DFT results

Within HSE06, interstitial Si in orthorhombic Ba2SiO4 [Pnma] is found to have a transition level above valence band (0/-1) of 4.37 eV, a transition level below conduction band (0/-1) of 2.05 eV, a transition level above valence band (-1/-2) of 4.67 eV and a transition level below conduction band (-1/-2) of 1.75 eV.
O on the As site (O$_{As}$) in LaAs$_2$ [#14] (atomic position 4e: 0.46, 0.15, 0.67) was studied in DD-RSH-CAM, where its transition level above valence band (0/-1) equals 0.01 eV and its transition level below conduction band (0/-1) equals 0.24 eV.
F on O's site in BaCO3 [Pmmn] (site 4e at 0.25 0.55 0.63) was studied in r2SCAN with HSE06 band edges (remark: further charges may be stable), where its transition level above valence band (+1/0) equals 3.50 eV, its transition level below conduction band (+1/0) equals 2.98 eV, its transition level above valence band (0/-1) equals 3.67 eV and its transition level below conduction band (0/-1) equals 2.81 eV.
C on O's site in Ag5(PO4)Se [P4/nmm] was studied in r2SCAN with HSE06 band edges (remark: further charges may be stable), where its transition level above valence band (0/-1) equals 1.27 eV and its transition level below conduction band (0/-1) equals 0.08 eV.